According to HSE06 hybrid DFT, K2BaCeS4 [Imma] has a computed min. direct gap of 2.00 eV, a computed band gap including spin-orbit coupling of 1.89 eV and a computed minimum direct band gap with spin-orbit coupling of 1.89 eV.